DFT results

crystal, symmetry, case, method, theoretical band gap [eV]
Sn3MnCu2S8, R-3m, -, HSE06 hybrid DFT, 0.81
Al6N3P2As, Pmm2, P = 16 GPa, HSE06 hybrid DFT, 0.00
LiTeI4, Cccm, -, r2SCAN+rVV10, 0.00
GeSiO4, Fdd2, +1.5% uniaxial strain along [001], HSE06 hybrid DFT, 6.39
InNa5O4(010) surface, Pmmn, d_slab = 15.2 Å, MVS, 2.20
ZrHf3CN3, Pm-3m, under biaxial strain of +1.6% in the (110) plane, DFT (PBEsol), 0.00
Zn2Be3Te5, R3m, -, HSE06 hybrid DFT, 2.53
Sn2As2STe4, P-3m1, -, LAK, 0.48